DFT results

triclinic CoO$_7$P$_2$Zn (P-1, no. 2) by r2SCAN+U → distance to the next valence band of its spin 0.08 eV
NpBr6Cl (C2/m) by r2SCAN+rVV10 → distance to the next valence band of its spin 0.00 eV
triclinic IrO$_8$RhSr$_2$ (P-1, no. 2) by r²SCAN → distance to the next valence band of its spin 0.22 eV
monoclinic CeMo$_2$O$_9$Sb (C2/c, no. 15) by r2SCAN+U → distance to the next valence band of its spin 0.00 eV, distance to the valence top of the other spin 2.29 eV
tetragonal CuLi$_2$O$_4$Sc (I-4m2, no. 119) by r²SCAN → distance to the next valence band of its spin 0.17 eV
CaV4O8 (Cm) by r2SCAN+U → distance to the next valence band of its spin 0.18 eV
monoclinic Co$_3$NiO$_8$Tl (C2/m, no. 12) by r2SCAN+U → distance to the next valence band of its spin 0.02 eV
tetragonal Cl$_6$Tl$_2$W (I4/mmm, no. 139) by r2SCAN+U+rVV10 → distance to the next valence band of its spin 0.00 eV
monoclinic Cl$_8$HfKNa$_2$ (P2/m, no. 10) by r2SCAN+rVV10 → distance to the next valence band of its spin 0.25 eV
Ca2FeAl2Si3O13 (P21/m) by r2SCAN+U → distance to the next valence band of its spin 0.17 eV
CaLa2Cu2O7 (I4/mmm) by r²SCAN → distance to the next valence band of its spin 0.00 eV
rhombohedral CeK$_4$Pu$_3$S$_8$ (R-3m, no. 166) by r2SCAN+rVV10 → distance to the next valence band of its spin 0.49 eV, distance to the valence top of the other spin 2.19 eV
trigonal Br$_6$NaRbRe (P-31c, no. 163) by r2SCAN+rVV10 → distance to the next valence band of its spin 0.00 eV
monoclinic MgNpS$_3$ (P2$_1$/m, no. 11) by r²SCAN → distance to the next valence band of its spin 0.34 eV
monoclinic O$_4$PuTa (P2/c, no. 13) by r²SCAN → distance to the next valence band of its spin 0.14 eV
C2H14F2Fe2N2O10S2 (P-1) by r2SCAN+U+rVV10 → distance to the next valence band of its spin 1.33 eV, distance to the valence top of the other spin 0.03 eV
monoclinic AcF$_6$Ni (C2/m, no. 12) by r2SCAN+U → distance to the next valence band of its spin 0.99 eV, distance to the valence top of the other spin 0.91 eV
monoclinic CrCsP$_2$S$_7$ (C2, no. 5) by r²SCAN → distance to the next valence band of its spin 0.06 eV
orthorhombic NbNiRb$_2$S$_4$ (Fddd, no. 70) by r2SCAN+rVV10 → distance to the next valence band of its spin 0.00 eV
rhombohedral Ba$_3$NaO$_6$Os (R-3c, no. 167) by r²SCAN → distance to the next valence band of its spin 0.00 eV
monoclinic ClFeO$_2$ (P2/c, no. 13) by r2SCAN+U → distance to the next valence band of its spin 0.13 eV
NaCeIn2Cl6 (C2/m, #12) by r2SCAN+U → distance to the next valence band of its spin 1.00 eV, distance to the valence top of the other spin 1.01 eV
trigonal AgBr$_6$PuRb (P-31c, no. 163) by r2SCAN+rVV10 → distance to the next valence band of its spin 0.01 eV
Ba2Cu2CmNbO8 (P4/mmm) by r²SCAN → distance to the next valence band of its spin 0.12 eV